Calculated properties

Calculations on Mg₂ScPd₃ intermetallic (P4/mmm) with r²SCAN yield a lattice constant a of 3.251 Å and a lattice constant c of 9.373 Å.

With r²SCAN, we obtain for AlBN2 (R3m) (at 6 GPa) a lattice constant a of 2.825 Å, a lattice constant c of 27.73 Å, a density of 3.421 g/cm³, a mean distance to the nearest neighbour of 1.643 Å, a shortest distance from N to its first shell of neighbours of 1.512 Å and a longest distance from N to its first shell of neighbours of 1.862 Å.